Computed values

LiTlFeBr4 (lithium thallium iron bromide) in I-4 was studied in r2SCAN+U+rVV10, where its electron density-of-states effective mass equals 13 m_e, its NC (300 K) equals 1.2e+21 cm⁻³, its ΔE to next CB (same spin) equals 0.17 eV, its effective mass (holes) equals 1.1 m_e, its valence-band density-of-states effective mass equals 1.1 m_e and its effective density of states for holes at T = 300 K equals 2.8e+19 cm⁻³.

Within hybrid DFT (HSE06), Cr2FeN in P63/mmc is found to have a near-Fermi-level density of states (DOS, window half-width ≈ 0.2 eV) of 0.561 states/eV per atom.